* W$_{3}$TiTl$_{2}$O$_{12}$ [No. 166]: r²SCAN electric field gradient V$_{zz}$ at Tl 0.23 ×10²¹ V/m², η of the EFG at Tl 0.00, electric field gradient V$_{zz}$ at Ti -0.75 ×10²¹ V/m², η of the EFG at Ti 0.00, magnitude of e²qQ/h at the Ti site 4.47 MHz, highest NQR transition frequency for Ti 0.959 MHz